Simulation summary

Rh2NiYB(100) slab in P4/mmm
functional: RPBE
RPBE molecular adsorption energy of N2: -0.61 eV

YNi4Ge in Cccm, (110) surface
functional: RPBE
RPBE molecular adsorption energy of N2: -0.89 eV

MnMoP(11-21) slab in P-62m
functional: RPBE
RPBE molecular adsorption energy of N2: -0.32 eV